DFT results

## Ni2In3 in P-3m1
PBEsol+DMFT results
electronic heat capacity coefficient γ: 4.615 mJ/(mol K²)

## Cr5NiS8 in P2/m
r2SCAN meta-GGA results
isochoric heat capacity (50 K): 42 J/(mol K)
isochoric heat capacity (100 K): 151 J/(mol K)
isochoric heat capacity (200 K): 272 J/(mol K)
isochoric heat capacity (298 K): 309 J/(mol K)
isochoric heat capacity (600 K): 339 J/(mol K)
isochoric heat capacity (1000 K): 346 J/(mol K)

## NiYSi3 in Cmmm
r2SCAN, harmonic, at constant volume results
harmonic heat capacity at 298 K by r2SCAN: 109.0 J/(mol K)

## Al2IrCo in I4/mmm
PBEsol+DMFT results
electronic heat capacity coefficient γ: 5.888 mJ/(mol K²)

## Zr8FeRh3 in C222
r2SCAN meta-GGA results
energy above hull: 37 meV/atom
cohesive energy: 5.97 eV/atom
states at Fermi level: 1.17 per eV per atom
unenhanced Sommerfeld coefficient: 33.1 mJ/(mol K²)
density: 7.69 g/cm³

## Ga6ZnY in Cmmm
r2SCAN meta-GGA results
energy above hull: 152 meV/atom
cohesive energy: 2.99 eV/atom
states at Fermi level: 0.36 per eV per atom
unenhanced Sommerfeld coefficient: 6.72 mJ/(mol K²)
density: 6.40 g/cm³

## B13Co57Cr30 glass
r2SCAN meta-GGA results
remark: a learned potential made the glass
vibrational entropy at 300 K: 3.20 k_B per atom
zero-point energy: 44.4 meV/atom

## InBa12Si5 in Immm
r2SCAN meta-GGA results
energy above hull: 60 meV/atom
cohesive energy: 3.17 eV/atom
states at Fermi level: 0.24 per eV per atom
unenhanced Sommerfeld coefficient: 10.3 mJ/(mol K²)
density: 4.23 g/cm³

## Mn4Cu3LaO12 in Im-3
r2SCAN+U results
energy above hull: 5 meV/atom
states at Fermi level: 0.17 per eV per atom
unenhanced Sommerfeld coefficient: 8.2 mJ/(mol K²)
density: 6.28 g/cm³

## GaNiY in Pnma
r2SCAN meta-GGA results
energy above hull: 0.0 meV/atom
cohesive energy: 4.53 eV/atom
states at Fermi level: 0.60 per eV per atom
unenhanced Sommerfeld coefficient: 4.23 mJ/(mol K²)
density: 6.75 g/cm³

## BPSe4 in I222
r2SCAN+rVV10 results
isochoric heat capacity (50 K): 47.4 J/(mol K)
isochoric heat capacity (100 K): 78.0 J/(mol K)
isochoric heat capacity (200 K): 110.4 J/(mol K)
isochoric heat capacity (298 K): 126.6 J/(mol K)
isochoric heat capacity (600 K): 142.8 J/(mol K)
isochoric heat capacity (1000 K): 147.0 J/(mol K)

## In2Au3Ag2 in C2/m
r2SCAN meta-GGA results
energy above hull: 71 meV/atom
cohesive energy: 3.09 eV/atom
states at Fermi level: 0.29 per eV per atom
unenhanced Sommerfeld coefficient: 4.76 mJ/(mol K²)
density: 13.17 g/cm³
formation energy with spin-orbit coupling: -0.117 eV/atom

## SnPt2Tb in P63/mmc
r2SCAN meta-GGA results
remark: 4f levels left out
energy above hull: 0.0 meV/atom
states at Fermi level: 0.45 per eV per atom
unenhanced Sommerfeld coefficient: 4.20 mJ/(mol K²)
density: 13.72 g/cm³
formation energy with spin-orbit coupling: -1.067 eV/atom

## Mn7W6 in R-3m
r2SCAN meta-GGA results
energy above hull: 101 meV/atom
cohesive energy: 5.31 eV/atom
states at Fermi level: 0.70 per eV per atom
unenhanced Sommerfeld coefficient: 21.4 mJ/(mol K²)
density: 13.84 g/cm³
formation energy with spin-orbit coupling: 0.106 eV/atom

## AlCa2SbO6 in P21/c
r2SCAN meta-GGA results
vibrational entropy (50 K): 5 J/(mol K)
vibrational entropy (100 K): 31 J/(mol K)
vibrational entropy (200 K): 103 J/(mol K)
vibrational entropy (298 K): 170 J/(mol K)
vibrational entropy (600 K): 318 J/(mol K)
vibrational entropy (1000 K): 439 J/(mol K)

## BiRhBa3 in Pm-3m
r2SCAN+rVV10 results
energy above hull: 63 meV/atom
cohesive energy: 3.68 eV/atom
states at Fermi level: 0.20 per eV per atom
unenhanced Sommerfeld coefficient: 2.40 mJ/(mol K²)
density: 6.25 g/cm³
formation energy with spin-orbit coupling: -0.654 eV/atom